DFT results

crystal & symmetry & method & remark & result \\
\hline
HfZrFeAl & F$\bar{4}$3m, #216 & PET-OMat-S (machine-learned potential) & - & unit cell volume 272.5 Å³; number of formula units Z 4; volume per atom 17.03 Å³ \\
NH4P & P21/c & r²SCAN+D4 & - & unit cell volume (Z = 4) 263.8 Å³ \\
Li$_{3}$FeO$_{4}$(O$_{2}$) & P$\bar{4}$c2, #116 & GGA-PBE & - & unit cell volume (Z = 2) 248.6 Å³ \\
Ga$_{6}$N$_{3}$PAs$_{2}$ & P31m, #157 & r²SCAN+D3(BJ)+SOC & - & cell volume 193.2 Å³; number of atoms in the cell 12 \\
SnGeSi2O8 & P1 & SevenNet-0 (machine-learned potential) & - & unit cell volume (12 atoms) 198.3 Å³; volume per atom 16.52 Å³ \\
V$_{4}$Mn$_{2}$Fe$_{3}$O$_{18}$ & P$\bar{1}$, #2 & PBE+U & - & unit cell volume (27 atoms) 316.4 Å³ \\
hafnium diboride & Cmmm, #65 & SevenNet-l3i5 (machine-learned potential) & - & volume of the unit cell 59.81 Å³; number of formula units Z 2; volume per atom 9.968 Å³ \\
Y$_{3}$Sc$_{2}$Al$_{2}$N$_{7}$ & I4/mmm, #139 & SevenNet-l3i5 (machine-learned potential) & - & volume of the conventional unit cell 349.3 Å³; number of atoms in the cell 28 \\
TiCo$_{2}$Sn & P4/mmm, #123 & MACE-MPA-0 (machine-learned potential) & - & unit cell volume (4 atoms) 56.69 Å³ \\
stannous sulfide & P6$_{3}$mc, #186 & r²SCAN+rVV10 & doubtful: it relaxed to a cell whose proportions differ from the given one's by over 8% & volume of the unit cell 108.1 Å³; number of formula units Z 2; volume per atom 27.02 Å³ \\
ScNiAs & F-43m & r2SCAN meta-GGA & - & unit cell volume 195.0 Å³; number of formula units Z 4 \\
MgWO4 & I41/a & r2SCAN meta-GGA & - & conventional cell volume (Z = 4) 262.1 Å³ \\